Computed values

With r2SCAN, we obtain for Ni1 Pt1 V1 (Pmmn, No. 59) a resistivity × MFP, worst axis of 53.3 ×10⁻¹⁶ Ω m².
Calculations on Al3 Cu1 Sc3 (Imm2, No. 44) with r2SCAN yield a resistivity × MFP, worst axis of 31.7 ×10⁻¹⁶ Ω m² and a degree of transport spin polarisation of 8 %.
Calculations on In12 Mg7 Zn1 (P-1, No. 2) with r2SCAN yield a resistivity × MFP, worst axis of 13.6 ×10⁻¹⁶ Ω m².
With r2SCAN+rVV10, we obtain for Cr1 Te4 Ti1 (P2/m, No. 10) a resistivity × MFP, worst axis of 80.4 ×10⁻¹⁶ Ω m².